DFT results

compound  symmetry  system  functional  remark  result
BaPt$_{2}$S$_{3}$  No. 92  hydrogen interstitial  DD-RSH-CAM  further charges may be stable  (1+/1−) level relative to the valence band maximum 1.72 eV; (1+/1−) level's depth below the conduction band minimum 0.77 eV
Na$_{2}$HfSi$_{2}$O$_{7}$  No. 2  oxygen-site fluorine, site 2i at 0.39 0.37 0.66  r2SCAN with HSE06 band edges  -  (1+/1−) level relative to the valence band maximum 5.18 eV; (1+/1−) level's depth below the conduction band minimum 1.30 eV
ordered Cd$_{0.2}$Zn$_{0.8}$Se  No. 160  cadmium-site lithium  DFT-HSE06  further charges may be stable  (0/1−) level relative to the valence band maximum 0.25 eV; (0/1−) level's depth below the conduction band minimum 1.65 eV
Ag$_{2}$CdSiTe$_{4}$  No. 121  cadmium-site vacancy  r2SCAN+rVV10 with HSE06 band edges  further charges may be stable  (1−/2−) level relative to the valence band maximum 0.22 eV; (1−/2−) level's depth below the conduction band minimum 0.89 eV
fischesserite (Ag$_{3}$AuSe$_{2}$)  -  silver-site cadmium  r2SCAN with HSE06 band edges  -  (1+/0) level relative to the valence band maximum 0.88 eV; (1+/0) level's depth below the conduction band minimum 0.01 eV
BaGaF$_{5}$  No. 19  native gallium interstitial  DFT-HSE06  further charges may be stable  (3+/1+) level relative to the valence band maximum 4.77 eV; (3+/1+) level's depth below the conduction band minimum 3.77 eV
AgCu$_{2}$TaSe$_{4}$  No. 111  selenium-site vacancy  DFT-HSE06  -  (1+/0) level relative to the valence band maximum 0.05 eV; (1+/0) level's depth below the conduction band minimum 2.27 eV; (0/1−) level relative to the valence band maximum 2.14 eV; (0/1−) level's depth below the conduction band minimum 0.17 eV
amorphous HfO2  -  C on O's site, mean over sites  DFT-HSE06  this method failed its lab check; a learned potential made the glass  (2+/1+) level relative to the valence band maximum 2.95 eV; (2+/1+) level's depth below the conduction band minimum 2.67 eV; (1+/0) level relative to the valence band maximum 3.07 eV; (1+/0) level's depth below the conduction band minimum 2.55 eV; (0/1−) level relative to the valence band maximum 3.45 eV; (0/1−) level's depth below the conduction band minimum 2.16 eV
PtGeSe  No. 29  platinum-site vacancy  r2SCAN with HSE06 band edges  further charges may be stable  (2+/0) level relative to the valence band maximum 0.39 eV; (2+/0) level's depth below the conduction band minimum 0.46 eV
Y4Al2O9  P21/c  interstitial Y  r2SCAN with HSE06 band edges  -  (0/1−) level relative to the valence band maximum 5.42 eV; (0/1−) level's depth below the conduction band minimum 0.62 eV; (1−/2−) level relative to the valence band maximum 5.70 eV; (1−/2−) level's depth below the conduction band minimum 0.34 eV; (2−/3−) level relative to the valence band maximum 5.74 eV; (2−/3−) level's depth below the conduction band minimum 0.29 eV
amorphous InGaZnO₄  -  point defect Va_Zn, site average  DFT-r2SCAN  the same calculation in HSE06 failed its lab check; a learned potential made the glass  (0/1−) level relative to the valence band maximum 0.67 eV; (1−/2−) level relative to the valence band maximum 0.58 eV; (0/2−) level relative to the valence band maximum 0.62 eV
NaCl-type potassium hydride  -  potassium-site sodium  r2SCAN with HSE06 band edges  further charges may be stable  (2+/0) level relative to the valence band maximum 1.52 eV; (2+/0) level's depth below the conduction band minimum 2.98 eV